When Hf6ScGaN (P3m1) is calculated with HSE06, the unit cell volume (9 atoms) is 176.9 Å³ and the volume per atom is 19.66 Å³.
We ran r²SCAN on monoclinic Ca2 Sr5 (C2/m) and found that its unit cell volume (Z = 2) is 736.7 Å³.
When hexagonal Bi1 In1 (P-6m2) is calculated with r2SCAN+D3(BJ) (remark: doubtful: it relaxed to a cell whose proportions differ from the given one's by over 8%), the unit cell volume is 57.36 Å³ and the number of formula units Z is 1.
We ran PBEsol on monoclinic Ag2 Ge1 O2 (C2/c) and found that its unit cell volume is 300.6 Å³ and its number of atoms in the cell is 20.
We ran r²SCAN on orthorhombic B2 Ir2 Y1 (Fddd) and found that its unit cell volume (40 atoms) is 582.8 Å³.
When orthorhombic ordered Zr₀.₂₅Ti₀.₇₅N (Pmmm) is calculated with PET-OMat-S (machine-learned potential), the unit cell volume (8 atoms) is 82.61 Å³.
We ran SevenNet-0 (machine-learned potential) on tetragonal Fe1 La1 Si1 (P4/nmm) and found that its unit cell volume is 120.4 Å³ and its number of atoms in the cell is 6.
When cubic Ba2 Ni1 O6 Sb1 (Fm-3m) is calculated with PET-OMAD-S (machine-learned potential), the unit cell volume (Z = 4) is 513.5 Å³.
When triclinic Ho1 Mn6 S8 (P1) is calculated with PBE, the unit cell volume is 238.7 Å³, the number of formula units Z is 1 and the volume per atom is 15.91 Å³.
We ran PET-OMat-S (machine-learned potential) on Fe3C (R-3c) and found that its unit cell volume (hexagonal axes) is 241.7 Å³ and its number of atoms in the cell is 24.
We ran r²SCAN on orthorhombic Ce1 H4 Mn1 (Cmcm) and found that its unit cell volume is 221.0 Å³ and its number of atoms in the cell is 24.
When Cd3HgSe2Te2 (P3m1) is calculated with SevenNet-l3i5+D3(BJ) (machine-learned potential), the unit cell volume (8 atoms) is 254.7 Å³.
We ran HSE06 on trigonal Ba1 La1 Pt2 Zn2 (P-3m1) and found that its unit cell volume (6 atoms) is 147.6 Å³.
We ran PET-MAD-S 1.6+D3(BJ) (machine-learned potential) on triclinic Au1 Br1 S1 (P-1) and found that its unit cell volume is 154.5 Å³ and its number of formula units Z is 2.
We ran RPBE on rhombohedral Cd1 Ge1 Mg1 O6 Sn1 (R3) and found that its unit cell volume (hexagonal axes) is 364.7 Å³, its number of formula units Z is 3 and its volume per atom is 12.16 Å³.
We ran r²SCAN on TaNb2W2V (Cmmm) and found that its unit cell volume (Z = 2) is 197.3 Å³.
We ran r²SCAN on hexagonal Ge2 La1 Rh3 (P6/mmm) and found that its unit cell volume is 105.5 Å³, its number of atoms in the cell is 6 and its volume per atom is 17.58 Å³.
We ran PBEsol on tetragonal In1 N1 Ti1 Y2 (P4/mmm) and found that its unit cell volume (Z = 1) is 96.14 Å³.
We ran MACE-MPA-0 (machine-learned potential) on monoclinic Al1 Ge1 P1 (Cm) and found that its unit cell volume is 259.8 Å³ and its number of formula units Z is 4.
When AuGeSb (F-43m) is calculated with PET-OMat-S (machine-learned potential), the unit cell volume (12 atoms) is 288.7 Å³.
When monoclinic Al1 La1 Se2 (P2₁/m) is calculated with LDA, the unit cell volume is 185.1 Å³ and the number of atoms in the cell is 8.
We ran PBE on trigonal Ge3 Si1 (P3m1) and found that its unit cell volume is 91.81 Å³, its number of formula units Z is 1 and its volume per atom is 22.95 Å³.
When tetragonal Ca1 Lu2 N1 Sb1 (P4/mmm) is calculated with r²SCAN, the unit cell volume is 104.4 Å³ and the number of formula units Z is 1.
When trigonal As1 In6 P3 Sb2 (P3m1) is calculated with PBEsol, the unit cell volume (Z = 1) is 345.4 Å³.
When monoclinic Mo1 Te8 Ti2 Zr1 (P2/m) is calculated with rVV10 (remark: not the ground state), the unit cell volume (12 atoms) is 341.1 Å³ and the volume per atom is 28.42 Å³.
When TaNbW2O8 (Pm) is calculated with PBEsol, the unit cell volume is 136.1 Å³ and the number of atoms in the cell is 12.
When trigonal C1 Mo2 N1 Ta2 (P-3m1) is calculated with PET-MAD-S 1.6 (machine-learned potential), the unit cell volume (Z = 1) is 78.46 Å³.
We ran rVV10 on trigonal Mg2 S2 Sc2 Se3 (P-3m1) and found that its unit cell volume (9 atoms) is 225.2 Å³.
We ran r²SCAN on trigonal Al5 Co6 Fe1 (P-3m1) and found that its unit cell volume (Z = 1) is 136.6 Å³.
We ran r2SCAN+rVV10 on monoclinic Bi4 Ca2 Sc1 Zr1 (P2/m) and found that its unit cell volume is 238.3 Å³, its number of formula units Z is 1 and its volume per atom is 29.79 Å³.
When tetragonal Cs1 H1 I2 (I4/mcm) is calculated with OFR2, the unit cell volume (Z = 4) is 642.2 Å³.
We ran PBE on hexagonal As1 P6 V12 (P-6) and found that its unit cell volume (Z = 1) is 246.2 Å³.